Computed values

Calculations on monoclinic PbHfCl6 (space group C2) with r2SCAN+rVV10 yield a conventional cell volume of 478.6 Å³ and a number of atoms in the cell of 16.